{"formula": "tetragonal lithium aluminum hydride LiAlH", "sg": "P4/mmm", "xc": "r2SCAN+rVV10", "net moment [μB/formula unit]": 0.00}
{"formula": "hexagonal manganese palladium germanide MnPdGe", "sg": "P-62m", "xc": "r2SCAN", "total spin moment [μB per formula unit]": 3.53}